Formula, Space group, Functional, Calculated band gap [eV]
CsNi3As3, P63/m, r2SCAN+rVV10, 0.0